Computed values

Calculations on ZrScY2P4 (space group P2/m, #10) with r2SCAN yield an atomic volume of 21 Å3/atom.
With r2SCAN, we obtain for Pa2MoSi2 (space group P4/mbm) an imaginary part of the interband dielectric function at 3 eV of 17 and an imaginary part of the interband dielectric function at 5 eV of 9.1.
Calculations on PuLa3K3O8 (space group R-3m, #166) with r2SCAN yield an effective mass of electrons of 9.10 m0.
With r2SCAN, we obtain for HgLaNa2F8 (space group P-1, #2) a hole effective density of states (Nv) at room temperature of 7.4e+20 per cm³, a valence-band separation Ev1 − Ev2 within the VBM spin channel of 0.27 eV and an energy spacing ΔE between the α- and β-spin valence-band tops of 0.19 eV.
With r²SCAN+rVV10, we obtain for CdIn2GeAs4 (space group I-42m) a Vzz at the Cd nucleus of 5.09 ×10²¹ V/m², a η of the EFG at Cd of 0.00, a Vzz at the In nucleus of -0.111 ×10²¹ V/m², a η of the EFG at In of 0.00, an absolute value of the nuclear quadrupole coupling constant of indium of 2.06 MHz and a frequency of the uppermost In NQR line of 0.344 MHz.
Calculations on SrCr2Se4O12 (space group P2/m, #10) with r²SCAN+U yield a Cr 3d orbital occupancy per atom of 4.1, a Cr 3d-band center vs. VBM (occupied states) of -2.08 eV, a Se 4p orbital occupancy per atom of 2.1, a Se 4p-band center vs. VBM (occupied states) of -5.23 eV, an O 2p orbital occupancy per atom of 4.9 and an O 2p-band center vs. VBM (occupied states) of -3.22 eV.
Calculations on Nb2Co2GaSb (space group I-42d) (at 600 K) with r2SCAN yield a κph of 9.1 W/mK, an isotopically pure lattice thermal conductivity of 9.1 W/mK, a κ_lat (grain size 100 nm) of 6.7 W/mK, a thermal diffusivity due to phonons of 3.7 mm²/s, a heat capacity at constant volume (Cv) of 2.48 MJ/(m³ K) and a Cv-weighted anharmonic phonon linewidth as % of frequency of 1.0.
With r²SCAN+rVV10, we obtain for C6H12O4·H2O (space group C2, #5) a convex hull distance ΔE_hull of 123 meV per atom, a cohesive energy Ec of 4.30 eV per atom and a volumetric mass density of 1.48 g/cc.
Calculations on CaLa2GaO (space group P4/mmm) with r2SCAN yield an average atomic basin volume of calcium from Bader analysis of 15.0 Å3, an average atomic basin volume of lanthanum from Bader analysis of 25.7 Å3, an average atomic basin volume of gallium from Bader analysis of 40.8 Å3 and an average atomic basin volume of oxygen from Bader analysis of 13.2 Å3.
With r²SCAN+U, we obtain for Fe4OF6 (space group P42/nmc, #137) a convex hull distance ΔE_hull of 64 meV per atom and a volumetric mass density of 4.72 g/cc.
Calculations on GaCuTe2 (space group R3m, #160) with r²SCAN+rVV10 yield a Cu 3d partial density of states at the Fermi level per eV per Cu atom of 0.11, a Ga 4s partial density of states at the Fermi level per eV per Ga atom of 0.073, a Ga 4p partial density of states at the Fermi level per eV per Ga atom of 0.042, a Te 5s partial density of states at the Fermi level per eV per Te atom of 0.010 and a Te 5p partial density of states at the Fermi level per eV per Te atom of 0.14.
With HISS, we obtain for Fe3MoSi2 (space group P4/mmm, #123) (+1.6% [001] uniaxial strain) a softest optical mode frequency at q = 0 (negative if unstable) of 146.0 cm^-1.
Calculations on GaTiB (space group P-6m2, #187) (+0.5% biaxial strain parallel to (0001)) with HSE06 yield a softest optical mode frequency at q = 0 (negative if unstable) of 10.28 cm^-1.
With r²SCAN+rVV10, we obtain for RbUTiTe5 (space group Pmma) a U spin moment magnitude (with SOC) of 2.05 μ_B and a Ti spin moment magnitude (with SOC) of 0.31 μ_B.
With r2SCAN, we obtain for the (10-10) surface plane of hexagonal LaO3H3 (space group P63/m, #176) (terminated by O over 2 H) an E_surf of 0.4 J/m².
Calculations on ZrPdAl2 (space group Pnma) with r2SCAN yield an average atomic basin volume of zirconium from Bader analysis of 15.7 Å3, an average atomic basin volume of palladium from Bader analysis of 25.6 Å3 and an average atomic basin volume of aluminum from Bader analysis of 13.2 Å3.
With r2SCAN, we obtain for RuLaCa2O6 (space group Pc, #7) an electron effective mass me* at 4° from a of 6.5 m0, an effective mass of electrons along the crystallographic b axis of 6.9 m0 and an electron effective mass at 4° from the normal to the ab plane of 20 m0.
With r²SCAN+U, we obtain for Np2O2Br5 (space group C2/m, #12) a minimum Np–O interatomic distance of 2.04 Å and a minimum Np–Br interatomic distance of 2.91 Å.
With HSE06, we obtain for Sc5TlS8 (space group C2/m, #12) a calculated Eg^dir of 2.65 eV, a calculated Eg^SOC of 2.30 eV and a calculated lowest direct bandgap including spin-orbit interaction of 2.63 eV.
Calculations on Ti4Y3ErSi2O18 (space group P21, #4) with r2SCAN yield a shear modulus μ of 76 GPa and a modulus of elasticity of 196 GPa.
Calculations on Zn6Cu3Mn (space group P21/m, #11) with r2SCAN yield a Mn 3d partial density of states at the Fermi level per eV per Mn atom of 0.59, a Cu 3d partial density of states at the Fermi level per eV per Cu atom of 0.070 and a Zn 3d partial density of states at the Fermi level per eV per Zn atom of 0.007.
With r²SCAN+U shifted to the HSE06 gap, we obtain for Ruddlesden-Popper Fe2La2BaO7 an ordinary refractive index at 589 nm of 2.24 and an index of refraction for c-polarized light (589 nm) of 2.27.
Calculations on Rb3InI6O18 (space group P-1, #2) with r2SCAN yield an average atomic basin volume of rubidium from Bader analysis of 25.9 Å3, an average atomic basin volume of indium from Bader analysis of 11.8 Å3, an average atomic basin volume of iodine from Bader analysis of 16.2 Å3 and an average atomic basin volume of oxygen from Bader analysis of 16.6 Å3.
With r2SCAN, we obtain for Ti3Y4GeO14 (space group R-3m, #166) a B0 of 207 GPa.